Calculated properties

[HSE06 hybrid DFT] CdBeS2 [Pna21], Cd vacancy (remark: further charges may be stable): (+2/0) thermodynamic transition level above the valence band edge = 0.89 eV, (+2/0) thermodynamic transition level below the conduction band edge = 2.70 eV, (0/−2) thermodynamic transition level above the valence band edge = 1.13 eV, (0/−2) thermodynamic transition level below the conduction band edge = 2.46 eV